First-principles data

According to r2SCAN+rVV10, amorphous niobium lanthanum hafnium oxide (Nb0.37La0.36Hf0.27O2.005) (remark: a learned potential made the glass) has a Cahill–Pohl κ_min at room temperature of 0.80 W m⁻¹ K⁻¹, a high-T Cahill-Watson-Pohl minimum thermal conductivity of 0.87 W m⁻¹ K⁻¹, a speed of sound (longitudinal) of 4.61 km/s and a transverse sound velocity vt of 2.27 km/s.